DFT results

Pd-Pt-In compound Pd₄Pt₃In (space group C2/m, no. 12) | r2SCAN meta-GGA | stiffness coefficient c11 285 GPa | stiffness coefficient c12 178 GPa | stiffness coefficient c13 142 GPa | stiffness coefficient c22 258 GPa | stiffness coefficient c23 173 GPa | stiffness coefficient c33 292 GPa
Ag3Bi3SnSe8 (space group R-3m), electrons | HSE06 + SOC | S at carrier concentration 1e+18 cm⁻³ and T = 600 K -199 μV K⁻¹ | S at carrier concentration 1e+19 cm⁻³ and T = 600 K -353 μV K⁻¹ | S at carrier concentration 1e+20 cm⁻³ and T = 600 K -191 μV K⁻¹ | S at carrier concentration 1e+21 cm⁻³ and T = 600 K -53 μV K⁻¹